Calculated properties

Calculations on the Zr-Pd-In compound ZrPd₄In₃ (space group P4/mmm) with r2SCAN meta-GGA yield a reflectance (450 nm) of 45 %, a reflectance (550 nm) of 49 %, a reflectance (633 nm) of 42 % and a reflectance (650 nm) of 40 %. Calculations on the Ca-La-In compound Ca₃LaIn₄ (space group P4/mmm) with r2SCAN meta-GGA yield a reflectance (450 nm) of 57 %, a reflectance (550 nm) of 61 %, a reflectance (633 nm) of 64 % and a reflectance (650 nm) of 64 %. With r2SCAN meta-GGA, we obtain for the Ca-Zn-Ga compound CaZn₆Ga₂ (space group P4/mmm) a reflectance (450 nm) of 69 %, a reflectance (550 nm) of 64 %, a reflectance (633 nm) of 65 % and a reflectance (650 nm) of 65 %. With r2SCAN meta-GGA, we obtain for the Ti-Cr compound TiCr₅ (space group Cmmm) a reflectance (450 nm) of 49 %, a reflectance (550 nm) of 51 %, a reflectance (633 nm) of 55 % and a reflectance (650 nm) of 56 %. With r2SCAN meta-GGA, we obtain for Cr5Si3 (space group I4/mcm) a reflectance (450 nm) of 50 %, a reflectance (550 nm) of 52 %, a reflectance (633 nm) of 55 % and a reflectance (650 nm) of 56 %. With r2SCAN meta-GGA, we obtain for the Cu-Sn compound Cu₂Sn (space group P4/nmm) a reflectance (450 nm) of 63 %, a reflectance (550 nm) of 57 %, a reflectance (633 nm) of 75 % and a reflectance (650 nm) of 77 %. With r2SCAN meta-GGA, we obtain for Ag₃Ca₃AsP₂ (space group P-62m) a reflectance (450 nm) of 47 %, a reflectance (550 nm) of 38 %, a reflectance (633 nm) of 35 % and a reflectance (650 nm) of 36 %. Calculations on the Y-Ag-Al compound Y₂Ag₆Al (space group P-3m1) with r2SCAN meta-GGA yield a reflectance (450 nm) of 59 %, a reflectance (550 nm) of 77 %, a reflectance (633 nm) of 79 % and a reflectance (650 nm) of 79 %. With r2SCAN meta-GGA, we obtain for the La-Au-Zn compound LaAuZn₃ (space group Cmcm) a reflectance (450 nm) of 58 %, a reflectance (550 nm) of 60 %, a reflectance (633 nm) of 62 % and a reflectance (650 nm) of 63 %. With r2SCAN+rVV10, we obtain for yttrium gallium bromide (YGaBr) (space group P-3m1) a reflectance (450 nm) of 34 %, a reflectance (550 nm) of 44 %, a reflectance (633 nm) of 50 % and a reflectance (650 nm) of 48 %. With r2SCAN meta-GGA, we obtain for the Zr-Cu-Au-Zn compound ZrCuAu₂Zn₂ (space group P-3m1) a reflectance (450 nm) of 50 %, a reflectance (550 nm) of 52 %, a reflectance (633 nm) of 54 % and a reflectance (650 nm) of 56 %. Calculations on the Pd-Ga-Sn compound Pd₁₂Ga₃Sn (space group P4/mmm) with r2SCAN meta-GGA yield a reflectance (450 nm) of 62 %, a reflectance (550 nm) of 65 %, a reflectance (633 nm) of 66 % and a reflectance (650 nm) of 66 %.